Calculated properties

According to r²SCAN+rVV10, MnBeZn4In12Sn6Sb24 (#1) has a volume of the conventional unit cell of 1569 Å³, a number of atoms in the cell of 48 and a volume per atom of 32.69 Å³. According to DFT (r2SCAN), NiMnO(AsO4) (#15) has a volume of the conventional unit cell (32 atoms) of 366.1 Å³. According to MACE-MPA-0 (machine-learned potential), FeNi2Ge (#225) has a volume of the conventional unit cell (Z = 4) of 194.2 Å³. According to DFT (PBEsol), ErPdBi (#216) has a volume of the conventional unit cell (Z = 4) of 285.2 Å³. At the r²SCAN+rVV10 level, Cu2GaAlSe4 (#82) shows a volume of the conventional unit cell of 343.0 Å³ and a number of formula units Z of 2. At the SevenNet-l3i5 (machine-learned potential) level, GeSiO4 (C2) shows a volume of the conventional unit cell of 413.3 Å³ and a number of atoms in the cell of 24. According to MS-B86bl, NbSi5C6 (#156) has a volume of the conventional unit cell of 133.2 Å³, a number of atoms in the cell of 12 and a volume per atom of 11.10 Å³. At the DFT (PBEsol) level, PbGeSTe (#25) shows a volume of the conventional unit cell (4 atoms) of 106.3 Å³ and a volume per atom of 26.58 Å³.